Calculated properties

formula, space group, theory, states at the Fermi level per eV per atom of its element (Ce 5d), states at the Fermi level per eV per atom of its element (Ce 4f), states at the Fermi level per eV per atom of its element (Br 4p)
Br8 Ce1 Cs1 K2, "P2/m, monoclinic", r2SCAN+rVV10, 0.00, 1.65, 0.002